Q: What does r²SCAN give for Cu2Ta4O11 (space group C2/c)?
A: The unit cell volume (68 atoms) is 833.7 Å³.

Q: What does r2SCAN+rVV10 give for CdKP (space group P63/mmc)?
A: The cell volume V (Z = 2) is 162.4 Å³.

Q: What does PET-OMAD-S (machine-learned potential) give for α-PbF2 (space group Pnma)?
A: The unit-cell volume (12 atoms) is 189.2 Å³.

Q: What does MACE-MPA-0 (machine-learned potential) give for Hf7Si (space group I4/mmm)?
A: The volume of the unit cell (16 atoms) is 333.4 Å³.

Task: estimate the r2SCANh result for Al15Si8BiSe8 (space group C2).
Answer: conventional cell volume (64 atoms) 1517 Å³

Q: What does HSE06 give for Ag2CaSrO4 (space group P-1)?
A: The cell volume (8 atoms) is 116.1 Å³.

Task: estimate the r2SCAN+SOC result for SnAuPd4 (space group C2/m).
Answer: cell volume V 192.6 Å³ and number of atoms in the cell 12

Q: What does r²SCAN give for Ba2Pd4AuP3 (space group P-4m2)?
A: The volume of the conventional unit cell is 200.3 Å³, the number of atoms in the cell is 10 and the volume per atom is 20.03 Å³.